crystal  symmetry  functional  result
LaPd  Pnma, orthorhombic  PET-OMat-S (machine-learned potential)  volume of the unit cell 205.8 Å³; number of formula units Z 4
Fe2PdNi6  C2/m  EAM (force field)  unit cell volume (Z = 2) 207.9 Å³